compound & symmetry & functional & result \\
\hline
In2Zn2Ag2TeSe5 & P1 & HSE & volume of the unit cell 329.2 Å³; number of formula units Z 1 \\
Al2Ag3Sr & P6/mmm & r2SCAN+rVV10 & unit cell volume (Z = 1) 122.4 Å³ \\
Co2PtPdSi2 & P-4m2 & rSCAN & cell volume V 81.56 Å³; number of formula units Z 1 \\
Mn2CoK2S4 & C222 & GGA-PBE & cell volume (Z = 2) 398.3 Å³ \\
VOsGe & Cm & GGA-PBE & unit cell volume (36 atoms) 526.7 Å³; volume per atom 14.63 Å³ \\
Tl4SrBaS4 & P2/m & rVV10 & unit-cell volume 309.3 Å³; number of formula units Z 1 \\
Ru3MnC & Pm-3m & GGA-PBE & cell volume (Z = 1) 64.30 Å³ \\
purple plague (Al2Au) & - & PET-MAD-S 1.6 (machine-learned potential) & unit cell volume 219.1 Å³; number of atoms in the cell 12; volume per atom 18.25 Å³ \\